C24H21F2NO3 (P1, triclinic); r2SCAN+rVV10; elastic stiffness constant C45 -0.4 GPa; elastic stiffness constant C46 0.4 GPa; elastic stiffness constant C56 -0.9 GPa
Pnma Sb2Se3(100) on F-43m AlAs(110); r2SCAN+rVV10 with HSE06 band edges; ΔEv (Sb2Se3 relative to AlAs) -0.43 eV; ΔEc (Sb2Se3 relative to AlAs) -1.07 eV